NdVO4 [I41/amd], at 600 K; r2SCAN; frequency below which phonons contribute 50% of κL in 100 nm grains 71 cm^-1; frequency below which phonons contribute 90% of κL in 100 nm grains 285 cm^-1
SiAsSe [Pnna], at 300 K; r2SCAN+rVV10; frequency below which phonons contribute 50% of κL in 100 nm grains 53 cm^-1; frequency below which phonons contribute 90% of κL in 100 nm grains 135 cm^-1
Mg3NF3 [Pm-3m], at 600 K; r2SCAN; frequency below which phonons contribute 50% of κL in 100 nm grains 163 cm^-1; frequency below which phonons contribute 90% of κL in 100 nm grains 369 cm^-1
MgZnSi2P4 [I-4], at 600 K; r2SCAN; frequency below which phonons contribute 50% of κL in 100 nm grains 77 cm^-1; frequency below which phonons contribute 90% of κL in 100 nm grains 207 cm^-1
CaIr2P2 [P3_221], at 300 K; r2SCAN; frequency below which phonons contribute 50% of κL in 100 nm grains 60 cm^-1; frequency below which phonons contribute 90% of κL in 100 nm grains 116 cm^-1
CrVO4-type FeVO4, at 600 K; r2SCAN+U; frequency below which phonons contribute 50% of κL in 100 nm grains 101 cm^-1; frequency below which phonons contribute 90% of κL in 100 nm grains 336 cm^-1
BaTb2ZnO5 [Pnma], at 300 K; r2SCAN; frequency below which phonons contribute 50% of κL in 100 nm grains 59 cm^-1; frequency below which phonons contribute 90% of κL in 100 nm grains 216 cm^-1
MnAlO(PO4) [P2_1/c], at 600 K; r2SCAN+U; frequency below which phonons contribute 50% of κL in 100 nm grains 67 cm^-1; frequency below which phonons contribute 90% of κL in 100 nm grains 276 cm^-1
PdAs2 [C2/c], at 600 K; r2SCAN; frequency below which phonons contribute 50% of κL in 100 nm grains 70 cm^-1; frequency below which phonons contribute 90% of κL in 100 nm grains 159 cm^-1
BaZnGeSe4 [Ama2], at 300 K; r2SCAN+rVV10; frequency below which phonons contribute 50% of κL in 100 nm grains 38 cm^-1; frequency below which phonons contribute 90% of κL in 100 nm grains 108 cm^-1
brownmillerite-type Sr2Fe2O5 [Ima2], at 300 K; r2SCAN+U; frequency below which phonons contribute 50% of κL in 100 nm grains 63 cm^-1; frequency below which phonons contribute 90% of κL in 100 nm grains 423 cm^-1